{"compound": "Ca2AlTaO6", "space_group": "P21/c", "method": "G0W0 from r2SCAN (with r2SCAN's spin-orbit coupling added)", "computed direct QP gap minus fundamental QP gap (G_0W_0, SOC included) [eV]": 0.08}